Q: What does MS-PBEl give for Fe replacing Cu in 3R beta-CuCNS [R3m] (on 1 of 8 sublattice sites)?
A: The computed maximum bandgap in the neighbourhood of the Fermi energy is 1.477 eV and the computed energy gap between occupied and unoccupied states is 1.477 eV.
In the lab, CuCNS (β, R3m) shows an optical gap of 3.6 eV (p-type, absorption edge at 345 nm, diffuse reflectance).

Q: What does N12 give for Hg3ZrS2Cl6 [P21/c]?
A: The computed maximum bandgap in the neighbourhood of the Fermi energy is 2.870 eV and the computed energy gap between occupied and unoccupied states is 2.870 eV.

Task: estimate the optB88-vdW result for a neutral Ag vacancy in CaLaAgSe3 [P21/m] (24-atom cell).
Answer: computed maximum bandgap in the neighbourhood of the Fermi energy 0.940 eV and computed energy gap between occupied and unoccupied states 0.000 eV

Q: What does GW (G0W0@r²SCAN) give for F replacing O (site 2 of 4) in SiO2 [Pmma] (on 1 of 24 sublattice sites) (remark: doubtful: the cell's symmetry or starting geometry may have kept it from a lower structure)?
A: The computed maximum bandgap in the neighbourhood of the Fermi energy is 4.602 eV and the computed energy gap between occupied and unoccupied states is 4.602 eV.
In experiments on undoped SiO2 (hexagonal, P3121), the band gap is 8.9 eV (direct).

Task: estimate the LDA result for ordered Cd0.5Zn0.5SnO2 [Pm].
Answer: computed maximum bandgap in the neighbourhood of the Fermi energy 0.618 eV and computed energy gap between occupied and unoccupied states 0.618 eV

Task: estimate the HSE06 result for As replacing Ge in ilmenite-type ZnGeO3 [R-3] (on 1 of 8 sublattice sites).
Answer: computed maximum bandgap in the neighbourhood of the Fermi energy 3.584 eV and computed energy gap between occupied and unoccupied states 0.000 eV

Q: What does MS1 give for a neutral vacancy on the Te sublattice (next to 2 Cd and 2 Mg) in ordered Mg0.4Cd0.6Se0.4Te0.6 [Imm2] (30-atom supercell)?
A: The computed maximum bandgap in the neighbourhood of the Fermi energy is 1.574 eV and the computed energy gap between occupied and unoccupied states is 1.574 eV.

Task: estimate the DD-r²SCANH result for PbFCl-type GdOCl.
Answer: computed maximum bandgap in the neighbourhood of the Fermi energy 6.797 eV, computed energy gap between occupied and unoccupied states 6.797 eV and largest local magnetic moment (spin contribution) 6.950 μ_B

Q: What does r²SCAN+rVV10 give for Sn substituting for Tl in HCuTlSeO5 [P21/m] (1 in 4) (remark: not the ground state)?
A: The computed maximum bandgap in the neighbourhood of the Fermi energy is 0.999 eV and the computed energy gap between occupied and unoccupied states is 0.000 eV.

Task: estimate the B3LYP result for a neutral vacancy on the O sublattice (3-fold site) in CrVO4-type AlPO4 (48-atom supercell).
Answer: computed maximum bandgap in the neighbourhood of the Fermi energy 6.199 eV and computed energy gap between occupied and unoccupied states 6.199 eV
Measurements on undoped AlPO4 (phase not stated) find an optical gap of 8.1 eV.

Task: estimate the HSE06 result for a neutral vacancy on the Ge sublattice in InSbGeTe4 [R3m] (28-atom supercell).
Answer: computed maximum bandgap in the neighbourhood of the Fermi energy 0.456 eV and computed energy gap between occupied and unoccupied states 0.000 eV

Task: estimate the DD-r²SCANH result for Tl replacing In in Na2InRhO4 [P2/m] (on 1 of 4 sublattice sites).
Answer: computed maximum bandgap in the neighbourhood of the Fermi energy 3.732 eV and computed energy gap between occupied and unoccupied states 3.732 eV

Q: What does r²SCAN0 give for neutral antisite Rb on the K sublattice in Rb2KNbO4 [I-42m] (32-atom supercell)?
A: The computed maximum bandgap in the neighbourhood of the Fermi energy is 5.697 eV and the computed energy gap between occupied and unoccupied states is 5.697 eV.

Q: What does mBJ give for ZnIr2Se4 [I41/amd]?
A: The computed maximum bandgap in the neighbourhood of the Fermi energy is 1.221 eV and the computed energy gap between occupied and unoccupied states is 1.221 eV.

Q: What does mTASK give for Cd replacing Ag in Ag2TiF6 [P-31m] (on 1 of 6 sublattice sites)?
A: The computed maximum bandgap in the neighbourhood of the Fermi energy is 3.226 eV and the computed energy gap between occupied and unoccupied states is 0.000 eV.

Task: estimate the r²SCAN result for Au replacing Cd (next to 1 S and 3 Se) in ordered Mg0.5Cd0.5S0.75Se0.25 [R3m] (on 1 of 8 sublattice sites) (remark: doubtful: the moment doesn't fit the electron count, so bands are partly filled on this k-mesh).
Answer: computed maximum bandgap in the neighbourhood of the Fermi energy 1.257 eV and computed energy gap between occupied and unoccupied states 0.000 eV